DFT results

r²SCAN gives rhombohedral Ba2ZnSbO6 [#166] an effective mass of electrons of 7.10 m₀.